The (112̄1) surface of epsilon-Ni₃N was studied in RPBE (remark: on (11−21), next to Ni), where its barrier to splitting gaseous CO2 in RPBE equals 0.685 eV, its energy of CO2's fragments side by side in RPBE equals -0.49 eV and its transition-state energy for splitting CO2 in RPBE equals 0.68 eV.